According to r2SCAN meta-GGA, orthorhombic GdSnGe (space group Cmcm, no. 63) has a Ge–Ge nearest-neighbor distance of 2.60 Å, a Sn–Sn nearest-neighbor distance of 2.95 Å and a shortest Gd–Ge distance of 3.05 Å.